Calculated properties

| formula | space group | system | functional | remark | result |
|---|---|---|---|---|---|
| monoclinic Al<sub>2</sub>S<sub>2</sub>BrCl | Cm | - | r²SCAN+rVV10 | - | b-axis hole effective mass 0.52 m_e; m*<sub>h</sub>,∥c 8.3 m_e |
| trigonal hafnium molybdenum carbide Hf<sub>2</sub>MoC<sub>3</sub> | P-3m1 | - | r2SCAN | - | Hf 5d contribution to N(E<sub>F</sub>) in states per eV per Hf atom 0.084; Mo 4d contribution to N(E<sub>F</sub>) in states per eV per Mo atom 0.62; C 2p contribution to N(E<sub>F</sub>) in states per eV per C atom 0.14 |
| InGa<sub>2</sub>TeSe<sub>2</sub> | - | ultrathin sheet, uniaxial strain of +3% in the sheet plane, transverse to the shortest primitive vector | SCAN | doubtful | EA 4.07 eV |
| tetragonal YPd<sub>12</sub>Bi<sub>3</sub> intermetallic | P4/mmm | - | r2SCAN | - | average volume per atom 17.2 Å^3/atom |
| orthorhombic V<sub>2</sub>SiO<sub>4</sub> | Pnma | - | HSE06 | - | electronic contribution to the dielectric constant 3.54; refraction index 1.88; linear birefringence 0.045; reflectance R (hν < E<sub>g</sub>) 0.094; electronic contribution to the polarizability 8.48 Å³ per formula unit |
| TaMnNi2 | P4/mmm | - | r2SCAN | - | colour parameter L* 81; CIELAB a* -3; CIELAB b* 0.00; CIELAB chroma 3 |
| tetragonal ZrTi<sub>2</sub>Co<sub>2</sub> intermetallic | I4/mmm | - | r2SCAN | - | enthalpy of formation -0.16 eV per atom |
| Ta2TiSiC4 | P3m1 | P3m1 order with 10% unlike pairs | r2SCAN | - | theoretical VBM–CBM gap 0.00 eV |
| orthorhombic thulium iron carbide Tm<sub>2</sub>FeC<sub>4</sub> | Ibam | - | r2SCAN | - | Tm 5d contribution to N(E<sub>F</sub>) in states per eV per Tm atom 0.019; Fe 3d contribution to N(E<sub>F</sub>) in states per eV per Fe atom 0.051; C 2p contribution to N(E<sub>F</sub>) in states per eV per C atom 0.011 |
| Y-124 (Y124) | - | - | r2SCAN | - | max. atomic moment 0.47 μB; μ_0M_s 0.00 T; modulus of the electron spin polarization P(E<sub>F</sub>) 0.00 % |
| triclinic C<sub>24</sub>H<sub>32</sub>Cl<sub>2</sub>N<sub>8</sub>O<sub>2</sub>Pt | P-1 | - | r²SCAN+rVV10 | - | main component V<sub>zz</sub> of the EFG tensor at O 17.7 ×10²¹ V/m²; electric field gradient asymmetry η at the oxygen nucleus 0.60; O quadrupolar coupling magnitude 10.9 MHz; O NQR frequency ν<sub>NQR</sub> (highest line) 3.09 MHz; main component V<sub>zz</sub> of the EFG tensor at Cl 20.6 ×10²¹ V/m²; electric field gradient asymmetry η at the chlorine nucleus 0.15 |
| PtGe<sub>2</sub> in contact with Ge(100) | - | - | r²SCAN with HSE06 band edges | - | Schottky barrier height for electrons 0.74 eV; Schottky barrier height for holes -0.09 eV |
| SrPdSb2 | Cmcm | - | r²SCAN+rVV10 | - | per-atom electron population of the occupied Pd(4d) states 9.4; occupied Pd 4d band centre relative to E<sub>F</sub> -3.54 eV; per-atom electron population of the occupied Sb(5s) states 1.7; occupied Sb 5s band centre relative to E<sub>F</sub> -9.56 eV; per-atom electron population of the occupied Sb(5p) states 3.8; occupied Sb 5p band centre relative to E<sub>F</sub> -3.18 eV |
| tetragonal CsAl(NH<sub>2</sub>)<sub>4</sub>(100) surface | P4/n | H termination above NH | r²SCAN+rVV10 | - | displacement of surface hydrogen atoms away from the middle of the slab 0.07 Å |
| monoclinic Pt<sub>3</sub>TeS<sub>2</sub>Se<sub>3</sub> | Cm | uniaxially strained by -3% along [010], zero transverse strain | rVV10 | - | density of states within about 0.2 eV of the Fermi energy 0.210 states/eV per atom; energy relative to the unstrained structure 10.12 meV atom⁻¹; tension-positive uniaxial stress -5.091 GPa |
| CrSi11O25 | P1 | neutral O vacancy | r2SCAN | - | M<sub>tot</sub>(with vacancy) − M<sub>tot</sub>(pristine) 2 μB |